Task: estimate the PBEsol result for a neutral Rh vacancy in trigonal Li$_{2}$RhO$_{2}$F (space group P$\bar{3}$m1) (54-atom supercell).
Answer: calculated widest gap near the Fermi level 1.272 eV and calculated gap between filled and empty levels 0.265 eV

Q: What does PBEsol+DMFT give for the (001) surface of monoclinic MgMnF$_{4}$ (space group C2/c) (5.5 Å thick)?
A: The largest lasting moment of a d shell in the paramagnet is 4.929 μB and the largest instantaneous moment of a d shell is 4.936 μB.

Q: What does LDA give for Hf5Hg (space group P4/mmm)?
A: The lowest optical phonon at the zone centre (negative if imaginary) is 57.67 cm⁻¹.

Task: estimate the r2SCAN+U and PBEsol+U result for monoclinic Fe$_{2}$O(PO$_{4}$) (space group C2/c).
Answer: static dielectric constant 26.8

Task: estimate the r²SCAN result for CaMg2 (space group I4/mmm).
Answer: permittivity at 633 nm (ε1) -19 and permittivity at 633 nm (ε2) 13

Q: What does r2SCAN+U give for trigonal ZnMnF$_{6}$ (space group P$\bar{3}$1c) (T = 600 K)?
A: The lattice thermal conductivity is 2.5 W/(m K), the isotopically pure lattice thermal conductivity is 2.5 W/(m K), the lattice thermal conductivity in 100 nm grains is 2.2 W/(m K), the lattice thermal diffusivity is 0.74 mm²/s, the isochoric heat capacity is 3.42 MJ/(m³ K) and the heat capacity weighted anharmonic linewidth percent of frequency is 5.9.

Task: estimate the r²SCAN result for BeCuP (space group R-3m).
Answer: volume 12.5 Å³/atom

Q: What does HSEsol give for triclinic C$_{2}$H$_{7}$N$_{3}$O$_{2}$ (space group P$\bar{1}$)?
A: The calculated smallest direct gap is 5.161 eV.